First-principles data

Formula & Symmetry & Method & Remark & Result \\
\hline
MoCuCl4 & P2_1/c & r2SCAN+U+rVV10 & - & cell volume (Z = 2) 263.6 Å³ \\
Mn2TlCl6 & P-31m & r2SCAN+U+rVV10 & - & cell volume (18 atoms) 462.1 Å³ \\
Al9Co2Ce & P6/mmm & r²SCAN & - & cell volume (Z = 1) 203.6 Å³; volume per atom 16.97 Å³ \\
Sn4Cu3PdBa2 & P-4m2 & r²SCAN & - & cell volume (10 atoms) 238.6 Å³ \\
Ru3Ge & P4/mmm & r²SCAN & - & cell volume (Z = 4) 218.4 Å³ \\
SnHgPbZnS4 & Pmm2 & SevenNet-l3i5 (machine-learned potential) & - & cell volume (Z = 1) 187.4 Å³ \\
CdPb4STe4 & R-3m & r²SCAN & - & cell volume (hexagonal axes, 30 atoms) 950.5 Å³; volume per atom 31.68 Å³ \\
Mg2Sc & C2/m & r²SCAN & - & cell volume (12 atoms) 280.6 Å³; volume per atom 23.38 Å³ \\
YGaN2 & P3m1 & revPBE & - & cell volume 61.75 Å³; number of atoms in the cell 4; volume per atom 15.44 Å³ \\
CrTa2B6 & P6/mmm & GGA-PBEsol & - & cell volume (9 atoms) 77.40 Å³ \\
InSc2KSe4 & C2/m & r2SCAN+rVV10 & - & cell volume 405.0 Å³; number of atoms in the cell 16 \\
CoPt3Ge2Si2 & P4mm & GGA-PBEsol & - & cell volume (Z = 1) 113.9 Å³; volume per atom 14.24 Å³ \\
PtBa2Se & P4/mmm & r²SCAN & - & cell volume (Z = 1) 139.1 Å³ \\
GaAl3P2Sb2 & Cm & HSE & - & cell volume 391.7 Å³; number of formula units Z 2; volume per atom 24.48 Å³ \\
C5H3ClN2O2 & P1 & optB88-vdW & - & cell volume 140.6 Å³; number of atoms in the cell 13; volume per atom 10.81 Å³ \\
NiCrYBaO5 & P4mm & r²SCAN & - & cell volume 113.7 Å³; number of atoms in the cell 9 \\
half-Heusler IrTiAs & - & GGA-PBEsol & - & cell volume 202.8 Å³; number of atoms in the cell 12 \\
MnAl2O4 spinel & Fd-3m & r²SCAN & not the ground state & cell volume 550.5 Å³; number of formula units Z 8 \\
NbLi3S4 & P-43m & r²SCAN & - & cell volume 173.6 Å³; number of atoms in the cell 8; volume per atom 21.70 Å³ \\
CaMn2GeN4 & Pm & r²SCAN & - & cell volume (16 atoms) 179.7 Å³ \\
Ga5InB2Sb8 & R3m & r²SCAN & - & cell volume (hexagonal axes, 48 atoms) 1290 Å³ \\
SnCu2Sr2Ge3 & Amm2 & optB88-vdW & - & cell volume (16 atoms) 372.1 Å³; volume per atom 23.26 Å³ \\
TaHf3S2Te3Se3 & Pm & rVV10 & - & cell volume 316.9 Å³; number of formula units Z 1 \\
distrontium silicate & Fddd & HSE & - & cell volume (Z = 8) 847.1 Å³ \\
Mn4Pb3SrS4Br8 & Pm & r2SCAN+U+rVV10 & - & cell volume (Z = 1) 516.4 Å³ \\
C4N5Se3 & P-1 & rVV10 & - & cell volume 351.6 Å³; number of formula units Z 2 \\
NbVO4 & P-4m2 & GGA-PBEsol & - & cell volume (6 atoms) 58.88 Å³ \\
Al2Zn3O6 & R3m & PET-OMat-S (machine-learned potential) & - & cell volume (hexagonal axes, 33 atoms) 358.5 Å³; volume per atom 10.86 Å³ \\
CuAu-ordered AlGaN2 & P-4m2 & PBE+D3(BJ) & - & cell volume 44.10 Å³; number of atoms in the cell 4 \\
Nb5Ti & Cmmm & r²SCAN & - & cell volume 214.2 Å³; number of atoms in the cell 12; volume per atom 17.85 Å³ \\
AgBa4F10 & R-3m & r²SCAN & - & cell volume (hexagonal axes) 830.7 Å³; number of atoms in the cell 45 \\
PtGeTe & P2_13 & r2SCAN+rVV10 & - & cell volume (12 atoms) 246.6 Å³ \\